[r2SCAN meta-GGA] RbV2IO8 (space group C2/m): energy above hull = 78 meV/atom, cohesive energy = 4.64 eV/atom, density = 3.51 g/cm³, formation energy with spin-orbit coupling = -1.790 eV/atom
[r2SCAN meta-GGA] Nb₄C₂SnS (space group P-6m2): density = 7.618 g/cm³, mean distance to the nearest neighbour = 2.350 Å, lattice constant a = 3.299 Å, lattice constant c = 12.64 Å, mean distance from the C site to its 6 nearest neighbours = 2.203 Å
[r2SCAN meta-GGA] TiMoWO₉ (space group P4mm): density = 4.643 g/cm³, lattice constant a = 3.789 Å
[r2SCAN+rVV10] NaGeAs₃ (space group P2₁/m): field gradient Vzz (Na) = -0.84 ×10²¹ V/m², field gradient's asymmetry (Na) = 0.17, quadrupole coupling size (Na) = 2.12 MHz, highest NQR line (Na) = 1.06 MHz, field gradient Vzz (Ge) = -10.5 ×10²¹ V/m², field gradient's asymmetry (Ge) = 0.07
[r2SCAN meta-GGA] Bi₂PdO₄ (space group P4/ncc): bulk over shear modulus = 2.46, longitudinal sound speed = 3.12 km/s, transverse sound speed = 1.60 km/s, mean sound speed = 1.79 km/s, Debye temperature = 212 K, minimum lattice thermal conductivity = 0.56 W/(m K)
[r2SCAN+rVV10] Pm-3m NdZn (110) grown on P-62m SrAs (10-10): shortest distance across = 2.55 Å, interface dipole = 0.62 eV
[r2SCAN meta-GGA] ZrMoN₂(111) surface (space group Pnma): work function = 3.61 eV
[r2SCAN meta-GGA] L12 Ni₃Ge: elastic constant (C11) = 313 GPa, elastic constant (C12) = 167 GPa, elastic constant (C44) = 120 GPa [lab value: C11 263 GPa (L12), C12 143 GPa (L12), C44 103 GPa (L12)]
[r2SCAN meta-GGA] Pd₁₂SnSb₃ (space group P4/mmm): states at Fermi level with spin-orbit coupling = 0.64 per eV per atom
[r2SCAN+rVV10] Fm-3m BaF₂ (110) grown on Pa-3 MgSe₂ (100): work of separation = 0.612 J/m², shortest distance across = 1.91 Å, interface dipole = -1.50 eV
[HSE06 hybrid DFT] Li₁₄Mg₄Cd₂ZnSi₇Te₂₈ (space group I-4): calculated band gap = 2.50 eV
[r2SCAN meta-GGA] L12 ScAl3 (space group Pm-3m): mean phonon frequency (Sc) = 244 cm-1, mean phonon frequency (Al) = 251 cm-1
[BEEF-vdW] potassium hexafluorobromate(V) (space group R-3m): calculated smallest direct gap = 3.837 eV
[optB88-vdW] ordered InP₀.₂₅As₀.₅Sb₀.₂₅ (space group P-4m2): volume = 30.3 Å³ per atom
[r2SCAN meta-GGA] M'-YTaO4 (space group P2/c): band gap's slope at 300 K (by vibrations at a fixed lattice) = -0.57 meV/K, band gap's zero point shift (by vibrations at a fixed lattice) = -513 meV, band gap's shift at 300 K (by vibrations at a fixed lattice) = -597 meV
[r2SCAN+rVV10 with HSE06 band edges] R-3 NaBiO₃ (0001)/Fd-3m Ge (100) stack: valence offset (film less substrate) = -3.34 eV, conduction offset (film less substrate) = -1.37 eV
[r2SCAN meta-GGA] CsBC₃ClF₉ (space group P2₁3): elastic constant (C11) = 18.2 GPa, elastic constant (C12) = 5.0 GPa, elastic constant (C44) = 3.9 GPa
[SevenNet-0 (machine-learned potential)] Sc₂ZrPdPt₂ (space group C2/c), +1% biaxial strain in the (001) plane: lowest optical phonon at the zone centre (negative if imaginary) = -45.33 cm⁻¹
[r2SCAN+rVV10 and r2SCAN] Al₄(P₂S₆)₃ (space group C2) (remark: signs depend on the cell's orientation): piezoelectric stress coefficient (e14) = -0.01 C/m², piezoelectric stress coefficient (e16) = -0.10 C/m², piezoelectric stress coefficient (e21) = -0.10 C/m², piezoelectric stress coefficient (e22) = 0.10 C/m², piezoelectric stress coefficient (e23) = 0.01 C/m², piezoelectric stress coefficient (e25) = 0.01 C/m²
[r2SCAN meta-GGA] Cu₂AlSe₃ (space group Cc): plasma frequency = 2.51 eV, rms Fermi velocity = 3.14 ×10⁵ m/s, resistivity times mean free path = 26.1 ×10⁻¹⁶ Ω m², lowest plasma frequency = 2.16 eV, highest plasma frequency = 2.93 eV, resistivity times mean free path along best axis = 18.7 ×10⁻¹⁶ Ω m²
[PBEsol+SOC] manganese(II) telluride (space group P4/nmm) (remark: not the ground state): density of states within about 0.2 eV of the Fermi level = 0.903 states/eV per atom, largest spin moment on one atom = 1.832 μB, largest orbital moment on one atom, in size = 0.034 μB [lab value: MnTe (NiAs type, P63/mmc): ordered moment 5 μB (for Mn)]
[r2SCAN meta-GGA] ordered MgTa₂Se₁.₅S₂.₅ (space group Pm): hole mass (harmonic mean over directions) = 0.557 m_e, shear modulus (Hill average) = 57.76 GPa, Young's modulus (Hill average) = 143.1 GPa, energy of mixing from MgTa2S4 and MgTa2Se4 in the Pnnm structure = 8.755 meV/atom, Poisson's ratio (Hill average) = 0.239, longitudinal speed of sound in a polycrystal = 4.798 km/s
[r2SCAN with HSE06 band edges] beta-gallia, germanium dopant on a gallium site, site 4i at 0.09 0 0.29, in the growth that favours it most (remark: further charges may be stable): formation energy with Fermi level at valence band top (charge +1) = -3.04 eV, formation energy with Fermi level at valence band top (charge 0) = 1.11 eV
[r2SCAN meta-GGA] Y₂Ni₄GeP₃ (space group P-4m2): plasma frequency = 3.78 eV, rms Fermi velocity = 4.09 ×10⁵ m/s, resistivity times mean free path = 15.2 ×10⁻¹⁶ Ω m², lowest plasma frequency = 2.79 eV, highest plasma frequency = 4.18 eV, resistivity times mean free path along best axis = 12.6 ×10⁻¹⁶ Ω m²